First-principles data

## BiIn2As [I-42d, #122], temperature: 300
Boltzmann equation in PBEsol results
average phonon linewidth-to-frequency ratio at room temperature from the Boltzmann transport equation with PBEsol: 1.71 %
coherence fraction κ_C/κ_L at room temperature (PBEsol, BTE): 2.05 %